Sc$_3$NiC$_4$ in Immm, orthorhombic by BEEF-vdW => total magnetic moment 0.00 μB per formula unit
iron distannide (FeSn$_2$) in Fmmm, orthorhombic by RPBE => total spin moment per formula unit 0.00 μB
Li$_2$PtSi$_3$ in P6$_3$/mmc, hexagonal by r2SCAN meta-GGA => total spin moment 0.00 μB per formula unit
KPd$_2$Sb in Pnma, orthorhombic by r2SCAN meta-GGA => magnetic moment per formula unit 0.00 μB